Task: estimate the r2SCAN result for MoSi2-type TaNi$_{2}$.
Answer: density of electronic states g(E) within roughly 0.4 eV on either side of the Fermi level 0.423 states/eV per atom and maximum phonon frequency at Γ (simulation cell) 258.0 cm-1